DFT results

crystal	symmetry	functional	result
CdV2O2F8	P-1	DFT-HSE06	calculated direct band gap 5.26 eV; bandgap calculated with spin–orbit coupling (SOC) 5.26 eV
Ba3In2TeO9	P-3m1	DFT-r2SCAN	calculated direct band gap 0.94 eV; bandgap calculated with spin–orbit coupling (SOC) 0.90 eV
Pt1 S1 Si1	Pbca, No. 61	DFT-HSE06	calculated direct band gap 2.06 eV; bandgap calculated with spin–orbit coupling (SOC) 1.89 eV
magnesium manganese oxide (Mg6MnO8)	Fm-3m, No. 225	DFT-HSE06	calculated direct band gap 4.78 eV; mass per unit volume 3.74 g/cm³; energy relative to the most stable decomposition products -13 meV atom⁻¹
niobium manganese ruthenium germanide (NbMnRuGe)	F-43m, No. 216	DFT-HSE06	calculated direct band gap 1.10 eV; bandgap calculated with spin–orbit coupling (SOC) 0.31 eV; calculated lowest direct bandgap including spin-orbit interaction 1.07 eV
elpasolite K2NaCuF6	-	DFT-HSE06	calculated direct band gap 4.21 eV
VHBrCl6	P1	DFT-HSE06	calculated direct band gap 2.41 eV
Pb3Se2Cl2	C2/m	DFT-HSE06	calculated direct band gap 1.80 eV; bandgap calculated with spin–orbit coupling (SOC) 1.30 eV; calculated lowest direct bandgap including spin-orbit interaction 1.30 eV
Ba2Fe7O18	P-1	r²SCAN+U	calculated direct band gap 0.26 eV
H1 I1 Te1 Zr1	R3m, No. 160	DFT-HSE06	calculated direct band gap 2.38 eV; bandgap calculated with spin–orbit coupling (SOC) 1.61 eV; calculated lowest direct bandgap including spin-orbit interaction 2.14 eV
γ-Zn3(PO4)2	-	DFT-HSE06	calculated direct band gap 5.80 eV
beta-HfB2O5	-	optB88-vdW	calculated direct band gap 4.53 eV